Computed values

formula	space group	theory	remark	result
Pt₅SiSb	P4/mmm	r²SCAN+rVV10	-	unit cell volume 111.6 Å³; number of atoms in the cell 7
Be2Br3Cl	Cm	PET-OMAD-S+D3(BJ) (machine-learned potential)	-	unit cell volume 283.6 Å³; number of formula units Z 2
TiCu₄Al	Cmmm	HSEsol	-	unit cell volume 150.0 Å³; number of atoms in the cell 12; volume per atom 12.50 Å³
K₂ThTi₂O₇	Cmc2₁	r²SCAN	-	volume of the unit cell (Z = 4) 648.5 Å³
Ta₃Mo	I4/mmm	PET-OMAD-S (machine-learned potential)	-	unit cell volume (Z = 4) 271.6 Å³
LaFeO₃	Pm-3m	MACE-MPA-0 (machine-learned potential)	-	cell volume V (5 atoms) 61.73 Å³
Ta₂CrFe₂Ru	C2/m	SevenNet-l3i5 (machine-learned potential)	-	unit cell volume 165.7 Å³; number of formula units Z 2; volume per atom 13.81 Å³
Ba₂TiSnO₆	Fm-3m	MACE-MPA-0 (machine-learned potential)	-	unit-cell volume (40 atoms) 550.7 Å³
Cs2Sr2Cl3Br3	P-4m2	GGA-PBE	-	volume of the unit cell 407.1 Å³; number of formula units Z 1
PbCdTe₂	R-3m	PET-MAD-S 1.6 (machine-learned potential)	-	unit-cell volume (hexagonal axes, 12 atoms) 377.4 Å³; volume per atom 31.45 Å³
rock-salt RbI	Fm-3m	HSE	-	volume of the conventional unit cell 413.3 Å³; number of formula units Z 4
BaZrCo₂	P4/mmm	r²SCAN	-	volume of the unit cell 83.68 Å³; number of atoms in the cell 4; volume per atom 20.92 Å³
Sc3Ga	I4/mmm	GGA-PBEsol	-	unit cell volume 162.5 Å³; number of atoms in the cell 8
Rh3Zn	Pm-3m	GGA-PBEsol	-	volume of the conventional unit cell (Z = 1) 53.76 Å³
YSc2In3Te6	C2/m	SevenNet-0 (machine-learned potential)	-	unit cell volume 783.7 Å³; number of atoms in the cell 24
NaSr₄	P6₃/mmc	r²SCAN+rVV10	-	cell volume (10 atoms) 529.2 Å³
Ti₃MoIr₂	Cmmm	r²SCAN	-	volume of the conventional unit cell 179.5 Å³; number of formula units Z 2; volume per atom 14.96 Å³
Hf₂Ni₂Be₁₅	R-3m	r²SCAN	-	unit-cell volume (hexagonal axes) 540.9 Å³; number of atoms in the cell 57; volume per atom 9.490 Å³
Mg₃TaN₃	Cmcm	MACE-MPA-0 (machine-learned potential)	-	volume of the unit cell (28 atoms) 366.5 Å³; volume per atom 13.09 Å³
rutile SnO₂	P4₂/mnm	AM05	-	conventional cell volume (6 atoms) 73.46 Å³
BaMgPdGe₂	I-4m2	r²SCAN	-	conventional cell volume 224.1 Å³; number of atoms in the cell 10
TiPd₇	Fm-3m	r²SCAN	-	unit cell volume (32 atoms) 475.7 Å³
Mn₄OsGa	C2/m	GGA-PBEsol	doubtful	conventional cell volume (Z = 2) 145.6 Å³
Ga₂Al₃As₅	I-4m2	GGA-PBEsol	-	volume of the conventional unit cell 455.5 Å³; number of formula units Z 2
GaSb4As5	Cm	LDA	-	cell volume (20 atoms) 609.6 Å³
Cu₁₆Zn₇GeSi₈S₃₂	Cm	r²SCANh	-	cell volume (128 atoms) 2323 Å³
ZnSe2	Fm-3m	OFR2	-	cell volume (12 atoms) 251.2 Å³
Al₅MoRh₄	P4/mmm	GGA-PBEsol	-	volume of the unit cell 134.8 Å³; number of formula units Z 1
Ba3Sn4Bi	Cmcm	r²SCAN+rVV10	-	cell volume V (Z = 4) 1124 Å³
Be₂CrF₇	P6₃/mmc	r²SCAN+U	-	conventional cell volume 296.8 Å³; number of atoms in the cell 20
cubic Laves phase GdAl₂	-	optB86b-vdW	-	cell volume 488.4 Å³; number of formula units Z 8
B₂SbAs	P3m1	GGA-PBEsol	-	cell volume (Z = 1) 62.55 Å³